Formula	Symmetry	Method	Remark	Result
Sr₂Cu₆Sn	C2/m, #12	DFT (PBEsol)	-	cell volume (Z = 2) 323.7 Å³
CaPbO3	Pnma	DFT (r2SCAN)	-	volume of the conventional unit cell 273.6 Å³; number of formula units Z 4
V2CrCo	P4/mmm	DFT (r2SCAN)	doubtful	unit-cell volume 48.38 Å³; number of formula units Z 1; volume per atom 12.10 Å³
TiAu₅As	P4/mmm, #123	DFT (PBEsol)	-	cell volume V (7 atoms) 126.4 Å³
AgAl₇	C2/m, #12	EAM (force field)	-	conventional cell volume 266.4 Å³; number of formula units Z 2
InGa₂N₃	I-4m2, #119	DFT (r2SCAN)	-	conventional cell volume (12 atoms) 152.8 Å³
TmAu₂	I4/mmm, #139	BLYP	-	cell volume 131.2 Å³; number of formula units Z 2
TlAgPuCl₅	C2/c, #15	r²SCAN+rVV10	-	unit cell volume 926.1 Å³; number of formula units Z 4
ZnBeO₂	I-42d, #122	DFT (r2SCAN)	-	conventional cell volume 143.4 Å³; number of atoms in the cell 16
spinel CdCr₂Se₄	Fd-3m, #227	optB88-vdW	-	volume of the unit cell 1277 Å³; number of atoms in the cell 56
NpNSe	P4/nmm, #129	DFT (r2SCAN)	-	volume of the conventional unit cell 102.8 Å³; number of formula units Z 2
Ga₄O₅	Pmm2, #25	DFT (r2SCAN)	-	volume of the unit cell (Z = 1) 137.2 Å³
InGa₅N₃As₃	P3m1, #156	DFT (PBEsol)	-	cell volume V (12 atoms) 207.3 Å³
TlYO3	Ibca	DFT (r2SCAN)	-	volume of the unit cell 1201 Å³; number of formula units Z 16
SiBr₂Cl	C2/m, #12	hybrid DFT (HSE06)	-	volume of the conventional unit cell 675.2 Å³; number of atoms in the cell 16; volume per atom 42.20 Å³
rock-salt LiBr	Fm-3m, #225	SevenNet-0+D3(BJ) (machine-learned potential)	-	unit cell volume (8 atoms) 154.3 Å³; volume per atom 19.29 Å³
Hf₃Zn₂	P4/mmm, #123	PET-OMat-S (machine-learned potential)	-	unit cell volume (10 atoms) 189.6 Å³
U₂Al₃Si	R-3m, #166	DFT (r2SCAN)	-	cell volume (hexagonal axes, Z = 3) 338.4 Å³
NbAu	P4/mmm, #123	PET-OMat-S (machine-learned potential)	-	unit cell volume 35.50 Å³; number of formula units Z 1
Y₂ZnGa	Immm, #71	hybrid DFT (HSE06)	-	unit cell volume (8 atoms) 182.7 Å³
HfNb₃	Fm-3m, #225	OFR2	-	volume of the conventional unit cell (Z = 4) 295.8 Å³; volume per atom 18.48 Å³
A15 Cr₃Ga	-	BEEF-vdW	-	volume of the unit cell (8 atoms) 97.60 Å³
BiSbSe3	R3m	DFT (r2SCAN)	-	unit-cell volume (hexagonal axes) 407.4 Å³; number of atoms in the cell 15
AlB2-type WB₂	-	OFR2	-	unit cell volume (3 atoms) 26.29 Å³